Calculated properties

Compound & Symmetry & Functional & Result \\
\hline
intermetallic CaAg$_{4}$Zn$_{2}$ & I4/mmm & N12 & unit cell volume 256.0 Å³; number of formula units Z 2 \\
K$_{2}$Ca$_{2}$AsBi & P4mm & MACE-MPA-0 (machine-learned potential) & unit cell volume (Z = 1) 218.8 Å³; volume per atom 36.46 Å³ \\
CoBe2Si & I-4m2 & r2SCAN & unit cell volume (Z = 2) 74.08 Å³ \\
ScPdGaAl4 & P4/mmm & r2SCAN & unit cell volume (7 atoms) 119.2 Å³ \\
2H-tungsten ditelluride & - & rVV10 & unit cell volume (Z = 2) 159.7 Å³; volume per atom 26.62 Å³ \\
lead copper tantalum sulfide PbCuTaS$_{4}$ & I$\bar{4}$ & r²SCAN+rVV10 & unit cell volume 322.0 Å³; number of atoms in the cell 14 \\
ScY$_{3}$As$_{3}$S & Amm2 & HSE06 & unit cell volume (Z = 2) 363.5 Å³ \\
thallium bismuth selenide (TlBiSe$_{2}$) & R$\bar{3}$m & r²SCAN+rVV10 & unit cell volume (hexagonal axes) 353.8 Å³; number of atoms in the cell 12 \\